Calculated properties

glassy Zn–Sn–Ga–O (20.5 at.% Zn, 15.6 at.% Sn, 4.9 at.% Ga and 59 at.% O) was studied in r²SCAN+rVV10 (remark: a learned potential made the glass), where its minimum thermal conductivity at room temperature (Cahill-Pohl model) equals 0.99 W/(m·K), its high-temperature limit of the Cahill-Pohl minimum thermal conductivity equals 1.1 W/(m·K), its longitudinal wave velocity equals 5.30 km s⁻¹ and its S-wave velocity equals 2.68 km s⁻¹.
amorphous Si51Al39Zr10 oxynitride with 39% N was studied in r²SCAN+rVV10 (remark: a learned potential made the glass), where its minimum thermal conductivity at room temperature (Cahill-Pohl model) equals 1.4 W/(m·K), its high-temperature limit of the Cahill-Pohl minimum thermal conductivity equals 1.8 W/(m·K), its longitudinal wave velocity equals 7.65 km s⁻¹ and its S-wave velocity equals 4.31 km s⁻¹.